{"compound": "Li₂Ba₂Pb₇(P₄O₁₃)₂(P₂O₇)₂", "space_group": "P1̄", "method": "r²SCAN", "volume of the conventional unit cell (Z = 1) [Å³]": 873.8}